Within r2SCAN+U, scaled to measurement, CsTlMgSnO4 (R3c) (ion: Mn2+) is found to have a Mn²⁺ luminescence energy from r2SCAN+U of 2.58 eV.